Simulation summary

Formula & Space group & Case & Theory & Remark & Result \\
\hline
Li2ReO3 & R-3c & - & DFT-r2SCAN & - & enthalpy of formation -1.85 eV per atom \\
Tl2BaS2 & R-3m & - & r2SCAN+rVV10 & - & ρ 6.56 g/cc; E_compound − E_competing phases 4 meV/atom; cohesive energy per atom 3.84 eV per atom \\
cadmium thiocyanate & Pm & - & HSE06, on the structure from r2SCAN, of the electrons alone, at long wavelengths & - & Δn (HSE06) 0.453; HSE06 refractive index 1.755 \\
Gd2CBr2 & P-3m1 & - & r2SCAN+rVV10 & the magnetic order is undecided & largest atomic magnetic moment 6.95 μ_B; magnetic polarization J 1.34 T; energy gain of the FM state over the most stable alternative spin configuration 0.0 meV per magnetic atom \\
Zr2RuPd & Fm-3m & - & DFT-PBE & - & ρ 8.92 g/cc; E_compound − E_competing phases 65 meV/atom; cohesive energy per atom 6.31 eV per atom; DOS at EF 0.90 per eV per atom \\
Zr2Mn4ZnN2 & I4mm & substrate: MgO(001) & r2SCAN+rVV10 & - & in-plane strain for the best simple epitaxial match to (001)-oriented MgO 6.8 %; ε_misfit on MgO(001) (best match with symmetry retained) 6.8 %; misfit strain for the best simple symmetry-preserving match to MgO(001) 6.8 %; area of the smallest interface cell matching the MgO(001) substrate to within 2% 79 Å² \\
hcp rhenium & P63/mmc & - & rev-vdW-DF2 & - & N(E) within ~0.2 eV of EF 0.803 states/eV per atom \\
BaYO(BO3) & P-6 & - & DFT-r2SCAN & - & enthalpy of formation -3.29 eV per atom \\